First-principles data

Crystal  Symmetry  System  Functional  Remark  Result
CaCuN  P42/mmc  S on N's site, in the growth that favours it most  r2SCAN with HSE06 band edges  further charges may be stable  formation energy with Fermi level in mid gap 2.23 eV
HfTi3O8  P-1  F on O's site, site 2i at 0.42 0.63 0.65  r2SCAN with HSE06 band edges  further charges may be stable  zero phonon line (hole capture at charge 0) 3.42 eV; relaxation energy (hole capture at charge 0) 0.59 eV; mean phonon energy (hole capture at charge 0) 80 meV; lower bound on the Huang Rhys factor (hole capture at charge 0) 7.4; classical barrier to nonradiative capture (hole capture at charge 0) 3.39 eV; emission peak if radiative (hole capture at charge 0) 2.83 eV
Mg5Pd4Cu  P4/mmm  -  r²SCAN  -  field gradient Vzz (Cu) 0.03 ×10²¹ V/m²
MoZrN2  P63/mmc, No. 194  -  r²SCAN  -  formation energy -0.9 eV per atom